DFT results

tetragonal MoPd$_{7}$ in I4/mmm, No. 139
functional: r2SCAN
elastic constant (C11): 273 GPa
elastic constant (C12): 164 GPa
elastic constant (C13): 164 GPa
elastic constant (C33): 262 GPa
elastic constant (C44): 96.4 GPa
elastic constant (C66): 105 GPa

monoclinic C$_{18}$H$_{15}$FO in Pc, No. 7
functional: r²SCAN+rVV10
elastic constant (C46): -1.4 GPa

monoclinic FeGeS in P2$_{1}$/c, No. 14
functional: r2SCAN
elastic constant (C44): 152 GPa
elastic constant (C55): 146 GPa
elastic constant (C66): 83.8 GPa
elastic constant (C15): 2.4 GPa
elastic constant (C25): -2.2 GPa
elastic constant (C35): 0.1 GPa

orthorhombic Sr$_{2}$AuF$_{6}$ in Cmce, No. 64
functional: r2SCAN
elastic constant (C11): 119 GPa
elastic constant (C12): 53.0 GPa
elastic constant (C13): 53.1 GPa
elastic constant (C22): 97.3 GPa
elastic constant (C23): 51.1 GPa
elastic constant (C33): 97.9 GPa

hexagonal LaIr$_{6}$Ge$_{4}$ in P-6m2, No. 187
functional: r2SCAN
elastic constant (C11): 365 GPa
elastic constant (C12): 162 GPa
elastic constant (C13): 162 GPa
elastic constant (C33): 338 GPa
elastic constant (C44): 94.7 GPa

triclinic Au$_{2}$SeBr$_{3}$ in P-1, No. 2
functional: r²SCAN+rVV10
elastic constant (C44): 7.5 GPa
elastic constant (C55): 11.5 GPa
elastic constant (C66): 14.5 GPa
elastic constant (C14): -1.5 GPa
elastic constant (C15): 4.5 GPa
elastic constant (C16): -10.5 GPa

HfZr5Si4 in P4/m
functional: r2SCAN
elastic constant (C16): -0.6 GPa

monoclinic C$_{7}$H$_{3}$KN$_{2}$O$_{6}$ in C2/c, No. 15
functional: r²SCAN+rVV10
elastic constant (C44): 8.0 GPa
elastic constant (C55): 5.9 GPa
elastic constant (C66): 2.1 GPa
elastic constant (C15): -0.5 GPa
elastic constant (C25): 2.3 GPa
elastic constant (C35): -8.9 GPa

marcasite-type MnSb$_{2}$ in Pnnm, No. 58
functional: r2SCAN
elastic constant (C44): 26.8 GPa
elastic constant (C55): 44.0 GPa
elastic constant (C66): 52.0 GPa

trigonal ordered ZnSe$_{0.8}$S$_{0.2}$ in P3m1, No. 156
functional: r2SCAN
elastic constant (C11): 110 GPa
elastic constant (C12): 50.5 GPa
elastic constant (C13): 38.3 GPa
elastic constant (C33): 131 GPa
elastic constant (C44): 25.3 GPa
elastic constant (C14): -0.3 GPa

monoclinic RuBa$_{2}$F$_{8}$ in #12
functional: r2SCAN
remark: elastically unstable
elastic constant (C44): 8.6 GPa
elastic constant (C55): 30.8 GPa
elastic constant (C66): 3.0 GPa
elastic constant (C15): -3.9 GPa
elastic constant (C25): 13.6 GPa
elastic constant (C35): 2.2 GPa

tetragonal ScMg$_{2}$Pt$_{9}$ in P4/mmm, No. 123
functional: r2SCAN
elastic constant (C11): 296 GPa
elastic constant (C12): 168 GPa
elastic constant (C13): 167 GPa
elastic constant (C33): 292 GPa
elastic constant (C44): 115 GPa
elastic constant (C66): 115 GPa

C13H14O3S2 in P21
functional: r²SCAN+rVV10
elastic constant (C11): 15.7 GPa
elastic constant (C12): 6.3 GPa
elastic constant (C13): 8.6 GPa
elastic constant (C22): 15.2 GPa
elastic constant (C23): 7.7 GPa
elastic constant (C33): 18.9 GPa

Ca2P2Se6 in P21/c
functional: r2SCAN
elastic constant (C44): 22.8 GPa
elastic constant (C55): 19.0 GPa
elastic constant (C66): 20.0 GPa
elastic constant (C15): -0.7 GPa
elastic constant (C25): -0.7 GPa
elastic constant (C35): 1.6 GPa

monoclinic Li$_{2}$MnSiO$_{4}$ in Pc, No. 7
functional: r²SCAN+U
elastic constant (C11): 150 GPa
elastic constant (C12): 60.6 GPa
elastic constant (C13): 54.6 GPa
elastic constant (C22): 158 GPa
elastic constant (C23): 64.7 GPa
elastic constant (C33): 132 GPa

BiScS2 in C2/c
functional: r²SCAN+rVV10
elastic constant (C44): 28.7 GPa
elastic constant (C55): 9.2 GPa
elastic constant (C66): 6.1 GPa
elastic constant (C15): 19.2 GPa
elastic constant (C25): -2.5 GPa
elastic constant (C35): -5.0 GPa

orthorhombic Rb$_{2}$LiAsO$_{4}$ in Cmc2$_{1}$, No. 36
functional: r2SCAN
elastic constant (C11): 90.1 GPa
elastic constant (C12): 21.5 GPa
elastic constant (C13): 18.2 GPa
elastic constant (C22): 54.5 GPa
elastic constant (C23): 28.0 GPa
elastic constant (C33): 75.1 GPa

tetragonal UB$_{4}$ in P4/mbm, No. 127
functional: r2SCAN
elastic constant (C11): 476 GPa
elastic constant (C12): 54.6 GPa
elastic constant (C13): 30.0 GPa
elastic constant (C33): 479 GPa
elastic constant (C44): 168 GPa
elastic constant (C66): 178 GPa

hexagonal YbHg$_{3}$ in P6$_{3}$/mmc, No. 194
functional: r2SCAN
elastic constant (C11): 64.4 GPa
elastic constant (C12): 47.7 GPa
elastic constant (C13): 36.9 GPa
elastic constant (C33): 82.7 GPa
elastic constant (C44): 15.3 GPa

ScVO4 in Cmcm
functional: r2SCAN
elastic constant (C11): 228 GPa
elastic constant (C12): 72.1 GPa
elastic constant (C13): 74.3 GPa
elastic constant (C22): 114 GPa
elastic constant (C23): 42.2 GPa
elastic constant (C33): 157 GPa

triclinic CsBiCl$_{14}$ in P1, No. 1
functional: r²SCAN+rVV10
elastic constant (C24): 0.0 GPa
elastic constant (C25): 1.3 GPa
elastic constant (C26): 2.5 GPa
elastic constant (C34): -0.8 GPa
elastic constant (C35): 0.4 GPa
elastic constant (C36): -0.2 GPa

orthorhombic Sr$_{4}$Zr$_{3}$O$_{10}$ in Pbca, No. 61
functional: r2SCAN
elastic constant (C44): 74.2 GPa
elastic constant (C55): 74.9 GPa
elastic constant (C66): 89.2 GPa

orthorhombic MgH$_{4}$C$_{4}$O$_{6}$ in I222, No. 23
functional: r2SCAN
elastic constant (C11): 56.7 GPa
elastic constant (C12): 33.0 GPa
elastic constant (C13): 28.7 GPa
elastic constant (C22): 116 GPa
elastic constant (C23): 34.2 GPa
elastic constant (C33): 103 GPa

FeSeS in P213
functional: r2SCAN
elastic constant (C11): 351 GPa
elastic constant (C12): 31.6 GPa
elastic constant (C44): 104 GPa